DFT results

With r2SCAN meta-GGA, we obtain for orthorhombic LiTa6O15 (Pmc2_1, #26) a conventional cell volume (44 atoms) of 584.3 Å³.

Calculations on rhombohedral InAlO3 (R3m, #160) with PW91 yield a unit cell volume (hexagonal axes) of 170.7 Å³ and a number of atoms in the cell of 15.

With PET-MAD-S 1.6+D3(BJ) (machine-learned potential), we obtain for monoclinic Ba2SrCaTe4 (P2/m, #10) a unit cell volume of 307.2 Å³ and a number of formula units Z of 1.

With HSE06 hybrid DFT, we obtain for BaHgAsH (P4/nmm) (remark: doubtful: it relaxed to a cell whose proportions differ from the given one's by over 8%) a cell volume V (8 atoms) of 184.6 Å³ and a volume per atom of 23.07 Å³.

With r2SCAN meta-GGA, we obtain for Y11Rh4Ga9 (Cmmm) a unit-cell volume of 1043 Å³ and a number of atoms in the cell of 48.

Calculations on FeZr2 (I4/mcm) with r2SCAN meta-GGA yield a unit cell volume of 222.8 Å³, a number of formula units Z of 4 and a volume per atom of 18.57 Å³.

With r2SCAN+U, we obtain for triclinic Au5VO4 (P-1, #2) a conventional cell volume of 1273 Å³ and a number of formula units Z of 8.

With GGA-PBE, we obtain for cubic Mg2CoH7 (Fm-3m, #225) a unit cell volume of 266.0 Å³ and a number of atoms in the cell of 40.

Calculations on monoclinic Fr5BrClI3 (Cm, #8) with PET-MAD-S 1.6 (machine-learned potential) yield a unit cell volume (20 atoms) of 1104 Å³.

Calculations on tetragonal WMoO6 (I4/mmm, #139) with MACE-MPA-0 (machine-learned potential) yield a unit cell volume of 458.4 Å³, a number of formula units Z of 4 and a volume per atom of 14.33 Å³.

Calculations on trigonal Sn2(BO3)Br (P321, #150) with r2SCAN+rVV10 yield a volume of the unit cell (7 atoms) of 133.1 Å³.

Calculations on tetragonal SnO2 (P4_2/nmc, #137) with MACE-MPA-0 (machine-learned potential) yield a unit-cell volume (6 atoms) of 70.60 Å³ and a volume per atom of 11.77 Å³.